Calculated properties

amorphous In70Sn18W12 oxide / r2SCAN+rVV10 (remark: a learned potential made the glass) / electronic dielectric constant: 4.44 / static dielectric constant: 18.6
rhombohedral SnP₂Se₃S₃ [R3, #146] / r2SCAN and r2SCAN+rVV10 / largest Pockels coefficient: 4.15 pm/V / largest n3r: 91.4 pm/V / largest n3r over the permittivity along the field: 8.48 pm/V
rhombohedral Y₃Ni₈Pd [R3m, #160] / r2SCAN with spin–orbit coupling / magnetic anisotropy energy: -0.0082 meV per magnetic atom / spin magnetisation: 0.11 T
K6O3Cl [P21/m] / r2SCAN+rVV10 / resistivity times mean free path along worst axis: 616 ×10⁻¹⁶ Ω m² / spin polarisation of current: -100 %
tetragonal CoMnAlO₄ [P4₁22, #91], calculated at 600 K / r2SCAN+U / lattice thermal conductivity: 7.3 W/(m K) / isotopically pure lattice thermal conductivity: 7.3 W/(m K) / lattice thermal conductivity in 100 nm grains: 5.2 W/(m K) / lattice thermal diffusivity: 1.9 mm²/s / isochoric heat capacity: 3.74 MJ/(m³ K) / heat capacity weighted anharmonic linewidth percent of frequency: 3.3
BaCu2F8 [C2] / HSE06 hybrid DFT / calculated band gap: 3.75 eV
rhombohedral Mg₂Co₃Sn [R3̄m, #166] / r2SCAN with spin–orbit coupling / spin magnetisation: 0.61 T
(103)-oriented tetragonal Sr₂Cu₃O₄Br₂ surface [I4/mmm, #139], terminated by a half-occupied layer of Cu over O₂Br / r2SCAN meta-GGA / tensile surface stress averaged over directions: 0.3 N/m
trigonal HgZn₂S₂Se [P3m1, #156], Au at the Hg position (AuHg), 1 of 4 replaced / HSE06 hybrid DFT (remark: doubtful: it includes the strain energy of another functional's geometry) / substitution energy: 1.49 eV
a-Si₀.₅Al₀.₂₆Y₀.₂₄O₁.₀₄₅N₀.₄₇ / a learned potential / density: 3.454 g/cm³ / number density: 79.641 atoms/nm³ / mean coordination of the cations: 4.673
monoclinic C₁₃H₂₄OS₂ [P2₁, #4] / r2SCAN+rVV10 shifted to the HSE06 gap / refractive index at 589 nm (nearly perpendicular to the bc plane): 1.68 / refractive index at 589 nm (at 4° from c): 1.71 / refractive index at 589 nm (along b): 1.71
orthorhombic VRu [Imma, #74] / DFT (PBEsol) / bulk modulus: 271 GPa
2H-tungsten diselenide [P6₃/mmc, #194], Mo-N pair (MoW–NSe) / HSE06 hybrid DFT (remark: shallow levels aren't counted) / highest stable charge: 0 e / lowest stable charge: -1 e
rhombohedral BiAlO3 [R3c], Ag substituting for Al, 1 in 8 / GW (G0W0 from r2SCAN) (remark: doubtful) / calculated widest gap near the Fermi level: 2.096 eV
orthorhombic BaSbF₅ [Pbcm, #57], hole carriers / HSE06 with spin–orbit coupling / highest power factor over relaxation time (300 K): 5.4 ×10¹⁰ W/(m K² s)
YPtZn11 [C2/m] / r2SCAN meta-GGA / plasma frequency: 5.18 eV / rms Fermi velocity: 7.03 ×10⁵ m/s / resistivity times mean free path: 13.7 ×10⁻¹⁶ Ω m² / lowest plasma frequency: 4.67 eV / highest plasma frequency: 5.63 eV / resistivity times mean free path along best axis: 12.1 ×10⁻¹⁶ Ω m²